1. Cu2GeSSe2 (Cmc21), +2.4% biaxial strain in the (010) plane, other dimensions held: vdW-DF-C09 (remark: doubtful: the gap is so narrow that the bands may be crossed or inverted) calculated band gap Eg 0.02 eV
2. V2Mo13 (P-1), (001) surface, 12.7 Å thick: r²SCAN calculated band gap Eg 0.00 eV
3. Ti2S3Se (C2/m), on the lattice of Zr2S3Se: GW (G0W0@PBEsol) calculated band gap Eg 1.31 eV
4. Cs2KGaI4 (P2/m): HSE calculated band gap Eg 3.78 eV
5. polydymite (trinickel tetrasulfide), under 12 GPa: WC calculated band gap Eg 0.00 eV
6. HfGeTe (P4/nmm), (100) surface, 5.8 Å thick: SOGGA calculated band gap Eg 0.00 eV
7. RaAlH5 (Pna21): HSE calculated band gap Eg 3.76 eV
8. MgSnTeO6 (P312): r²SCAN calculated band gap Eg 1.80 eV
9. Ti7N8 (P4/mmm): r²SCAN calculated band gap Eg 0.00 eV
10. LaSc3Pt2 (Pmc2_1): r²SCAN calculated band gap Eg 0.00 eV
11. NbPd3Se4 (P-43m): r2SCAN+rVV10 calculated band gap Eg 0.00 eV
12. MgB (R-3m): HSE03 calculated band gap Eg 0.00 eV
13. K2PuBr2Cl4 (C2/m): HSE calculated band gap Eg 2.58 eV
14. SrAu2Al (R-3m): HSE12s calculated band gap Eg 0.00 eV
15. Ba4BiAsO8 (Cmmm): GW (G0W0@r2SCAN) calculated band gap Eg 2.98 eV
16. Y5Ge2O12 (C2/m): r²SCAN calculated band gap Eg 0.00 eV
17. TiRu2P3 (P2_1/c): r2SCAN+rVV10 calculated band gap Eg 0.00 eV
18. cotunnite hafnia (Pnma): r2SCANh calculated band gap Eg 4.78 eV; vs experimental value: HfO2 (monoclinic, P21/c): band gap = 5.8 eV
19. InAl2NP2 (Imm2), under 8 GPa: HLE17 calculated band gap Eg 1.71 eV
20. PbSn2Po3 (I4/mmm): r2SCAN+rVV10 calculated band gap Eg 0.00 eV
21. Mg8HgZn3Te12 (P1): an optimally tuned hybrid with spin-orbit coupling calculated band gap Eg 2.99 eV
22. FeCo (R-3m): r²SCAN calculated band gap Eg 0.00 eV; vs experimental value: FeCo (phase not stated): band gap = 0 eV (metallic, no gap)
23. MnF2·2H2O (C2/m): HSE calculated band gap Eg 5.13 eV
24. Li2CuAs (F-43m): HSE calculated band gap Eg 1.43 eV